LDA run on TlY (space group R-3m) finished: volume of the conventional unit cell (hexagonal axes) = 151.2 Å³, number of formula units Z = 3
HSE06 run on Cd2RaAs2 (space group P-3m1) finished: volume of the conventional unit cell (5 atoms) = 143.8 Å³